First-principles data

1. tetragonal SnPtO4 in I4_1md: DFT-r2SCAN mean phonon frequency (Pt) 203 cm-1, mean phonon frequency (Sn) 217 cm-1, mean phonon frequency (O) 494 cm-1
2. rhombohedral PtCa3O6 in R-3: DFT-r2SCAN mean phonon frequency 325 cm-1, Debye temperature of the mean phonon frequency 624 K, widest phonon gap 34 cm-1, zero point energy 60.5 meV/atom, isochoric specific heat at 298 K 0.485 J/(g K)
3. alpha-platinic oxide in P-3m1: r2SCAN+rVV10 mean phonon frequency (Pt) 205 cm-1, mean phonon frequency (O) 542 cm-1
4. triclinic Mo2La5O12 in P1: r2SCAN+U mean phonon frequency (La) 139 cm-1, mean phonon frequency (Mo) 235 cm-1, mean phonon frequency (O) 383 cm-1
5. tetragonal BeCd4Se5 in I-4: r2SCAN+rVV10 mean phonon frequency (Cd) 101 cm-1, mean phonon frequency (Be) 433 cm-1, mean phonon frequency (Se) 153 cm-1
6. GdCrTeO6 in P-31c: r2SCAN+U mean phonon frequency (Gd) 121 cm-1, mean phonon frequency (Cr) 330 cm-1, mean phonon frequency (Te) 261 cm-1, mean phonon frequency (O) 466 cm-1
7. trigonal Co4Fe3Ge2 in P-3m1: DFT-r2SCAN mean phonon frequency (Fe) 221 cm-1, mean phonon frequency (Co) 212 cm-1, mean phonon frequency (Ge) 189 cm-1
8. monoclinic Sr3Li4Si2N6 in C2/m: DFT-r2SCAN mean phonon frequency (Li) 431 cm-1, mean phonon frequency (Sr) 132 cm-1, mean phonon frequency (Si) 494 cm-1, mean phonon frequency (N) 487 cm-1